compound & symmetry & method & result \\
\hline
SrCa$_2$MoN$_4$ (strontium calcium molybdenum nitride) & Pbca & r2SCAN & principal EFG component V$_{zz}$ at the Sr site -5.35 ×10²¹ V/m²; Sr quadrupolar asymmetry parameter η$_Q$ 0.67; Sr NQCC (absolute value) 39.4 MHz; highest NQR transition frequency for Sr 6.33 MHz; principal EFG component V$_{zz}$ at the Mo site 2.15 ×10²¹ V/m²; Mo quadrupolar asymmetry parameter η$_Q$ 1 \\
LaY$_3$N$_4$ (lanthanum yttrium nitride) & P2/c & r2SCAN & principal EFG component V$_{zz}$ at the La site 3.54 ×10²¹ V/m²; La quadrupolar asymmetry parameter η$_Q$ 0.10; La NQCC (absolute value) 17.6 MHz; highest NQR transition frequency for La 3.77 MHz \\
In$_3$AsSe$_3$ & Cm & r2SCAN+rVV10 & principal EFG component V$_{zz}$ at the As site 3.51 ×10²¹ V/m²; As quadrupolar asymmetry parameter η$_Q$ 0.95; As NQCC (absolute value) 26.4 MHz; highest NQR transition frequency for As 15.0 MHz \\
C$_{18}$H$_{14}$Cl$_2$CoN$_4$ & Pc & r2SCAN+rVV10 & principal EFG component V$_{zz}$ at the Co site -5.45 ×10²¹ V/m²; Co quadrupolar asymmetry parameter η$_Q$ 0.59; Co NQCC (absolute value) 55.4 MHz; highest NQR transition frequency for Co 11.4 MHz \\
BaPtCu & P-6m2 & r2SCAN & principal EFG component V$_{zz}$ at the Ba site -11.5 ×10²¹ V/m²; Ba quadrupolar asymmetry parameter η$_Q$ 0.00; Ba NQCC (absolute value) 65.7 MHz; highest NQR transition frequency for Ba 32.8 MHz; principal EFG component V$_{zz}$ at the Cu site 6.35 ×10²¹ V/m²; Cu quadrupolar asymmetry parameter η$_Q$ 0.00 \\
KNaV2O6 & C2/c & r2SCAN & principal EFG component V$_{zz}$ at the K site -1.38 ×10²¹ V/m²; K quadrupolar asymmetry parameter η$_Q$ 0.90; K NQCC (absolute value) 2.01 MHz; highest NQR transition frequency for K 1.13 MHz; principal EFG component V$_{zz}$ at the Na site 0.36 ×10²¹ V/m²; Na quadrupolar asymmetry parameter η$_Q$ 0.53 \\
SnN2F2 & Cm & r2SCAN+rVV10 & principal EFG component V$_{zz}$ at the Sn site -22.4 ×10²¹ V/m²; Sn quadrupolar asymmetry parameter η$_Q$ 0.73 \\
BaSnO$_3$ (barium tin oxide) & C2/c & r2SCAN & principal EFG component V$_{zz}$ at the Ba site 5.67 ×10²¹ V/m²; Ba quadrupolar asymmetry parameter η$_Q$ 0.86; Ba NQCC (absolute value) 32.4 MHz; highest NQR transition frequency for Ba 18.1 MHz \\
CaMo$_6$Te$_6$ (calcium molybdenum telluride) & P$\bar{6}$ & r2SCAN+rVV10 & principal EFG component V$_{zz}$ at the Ca site -0.33 ×10²¹ V/m²; Ca quadrupolar asymmetry parameter η$_Q$ 0.00; Ca NQCC (absolute value) 0.330 MHz; highest NQR transition frequency for Ca 0.071 MHz \\
BaCa$_2$Zn$_6$ intermetallic & P6/mmm & r2SCAN & principal EFG component V$_{zz}$ at the Ba site -4.73 ×10²¹ V/m²; Ba quadrupolar asymmetry parameter η$_Q$ 0.00; Ba NQCC (absolute value) 27.0 MHz; highest NQR transition frequency for Ba 13.5 MHz; principal EFG component V$_{zz}$ at the Ca site -0.55 ×10²¹ V/m²; Ca quadrupolar asymmetry parameter η$_Q$ 0.00 \\
WNi$_5$Pt$_6$ intermetallic & Immm & r2SCAN & principal EFG component V$_{zz}$ at the W site -2.53 ×10²¹ V/m² \\
HfZr3C3N & R3m & r2SCAN & principal EFG component V$_{zz}$ at the Hf site 0.81 ×10²¹ V/m²; Hf quadrupolar asymmetry parameter η$_Q$ 0.00; Hf NQCC (absolute value) 66.4 MHz; highest NQR transition frequency for Hf 14.2 MHz; principal EFG component V$_{zz}$ at the N site -0.85 ×10²¹ V/m²; N quadrupolar asymmetry parameter η$_Q$ 0.00 \\
YCo$_2$P$_2$ (yttrium cobalt phosphide) & P$\bar{3}$m1 & r2SCAN & principal EFG component V$_{zz}$ at the Y site -0.68 ×10²¹ V/m²; Y quadrupolar asymmetry parameter η$_Q$ 0.00; principal EFG component V$_{zz}$ at the Co site 2.92 ×10²¹ V/m²; Co quadrupolar asymmetry parameter η$_Q$ 0.00; Co NQCC (absolute value) 29.7 MHz; highest NQR transition frequency for Co 6.36 MHz \\
Y$_2$Pt$_4$Zn$_3$Al intermetallic & P$\bar{4}$m2 & r2SCAN & principal EFG component V$_{zz}$ at the Y site 3.39 ×10²¹ V/m²; Y quadrupolar asymmetry parameter η$_Q$ 0.20; principal EFG component V$_{zz}$ at the Al site -0.91 ×10²¹ V/m²; Al quadrupolar asymmetry parameter η$_Q$ 0.00; Al NQCC (absolute value) 3.21 MHz; highest NQR transition frequency for Al 0.963 MHz \\
Sr6Si2O & P21/c & r2SCAN & principal EFG component V$_{zz}$ at the Si site 1.43 ×10²¹ V/m²; Si quadrupolar asymmetry parameter η$_Q$ 0.71; principal EFG component V$_{zz}$ at the O site 0.88 ×10²¹ V/m²; O quadrupolar asymmetry parameter η$_Q$ 0.95; O NQCC (absolute value) 0.547 MHz; highest NQR transition frequency for O 0.146 MHz \\
Ta$_2$V$_3$Mn intermetallic & P6$_3$/mmc & r2SCAN & principal EFG component V$_{zz}$ at the Ta site -3.75 ×10²¹ V/m²; Ta quadrupolar asymmetry parameter η$_Q$ 0.00; Ta NQCC (absolute value) 288 MHz; highest NQR transition frequency for Ta 61.7 MHz; principal EFG component V$_{zz}$ at the V site -0.56 ×10²¹ V/m²; V quadrupolar asymmetry parameter η$_Q$ 0.19 \\